Computed values

With r²SCAN+U shifted to the HSE06 gap, we obtain for MoPbF₅ (space group C2/c, #15) a direct absorption onset at α = 1 μm⁻¹ of 4.40 eV, a theoretical absorption onset energy minus bandgap of 0.62 eV, a direct absorption onset at α = 10 μm⁻¹ of 5.84 eV, an absorption coefficient at 589 nm from direct transitions of 0.00 per μm and an ideal solar cell efficiency for a 0.5 μm thick absorber with direct absorption only of 0.0 %. Calculations on Rb₄TeSSe₄ (space group Cm, #8) with DFT-HSE06 yield a mean Rb–neighbor distance (7 nearest neighbors) of 3.595 Å. With DFT-HSE06, we obtain for Li2Mn3RhO8 (space group C2/m) a theoretical direct band gap of 2.35 eV. Calculations on Sn2Cl3F (space group C2/m) with r²SCAN + spin-orbit coupling yield a valence-band spin splitting Δv of 0.00 meV, a k-linear spin-splitting coefficient of the valence band of 0.00 eV Å, a conduction-electron spin splitting of 0.00 meV and a linear spin-splitting coefficient of the conduction band of 0.00 eV Å. With r²SCAN+rVV10, we obtain for SnGa₂MgAs₄ (space group I4̄2m, #121) (remark: without LO-TO splitting) an ω_max(Γ) of 330 cm⁻¹. Calculations on melt-quenched amorphous Al₀.₄₅Si₀.₃₅Ti₀.₁₃Ba₀.₀₇O₁.₇₀₅ with r²SCAN+rVV10 (remark: a learned potential made the glass) yield a minimum thermal conductivity at 300 K (Cahill-Pohl model) of 1.1 W/m-K, a high-temperature minimum thermal conductivity (Cahill model) of 1.2 W/m-K, a longitudinal sound speed cL of 5.68 km/s and a shear wave speed of 3.20 km/s. Calculations on AlAu₅Sr₂ (space group I4mm, #107) with DFT-r2SCAN yield a real permittivity ε′ at 633 nm of -4.5 and an imaginary permittivity ε″ at 633 nm of 21. Calculations on HgLuCsTe₃ (space group Cmcm, #63) with HSEsol yield a net magnetic moment μ of 0.00 μB/atom. With DFT-PBEsol, we obtain for ZrTa₂N₃ (space group Ima2, #46) a lowest q = 0 optical phonon frequency ν_opt (minus sign if imaginary) of 128.7 cm⁻¹, an electron-phonon coupling parameter of 0.278 and a 300 K electron mean free path of 8.952 nm. Calculations on Pt₂NbSSe₅ (space group P3m1, #156) with r²SCAN+rVV10 yield a crystal density of 7.768 g/cm^3, a ⟨dNN⟩ of 2.519 Å, an a-axis lattice constant of 3.617 Å, a c-axis length of 17.17 Å and a mean bond length between the Nb site and its 6 nearest neighbours of 2.626 Å. Calculations on OsHg₂Na₂O₆ (space group C2/m, #12) with DFT-r2SCAN yield an average volume per atom of 16.0 Å³/atom. Calculations on SnAlAuSe₄ (space group C2, #5) (C2 site ordering) with DFT-r2SCAN yield an electron effective mass of 0.19 m_0.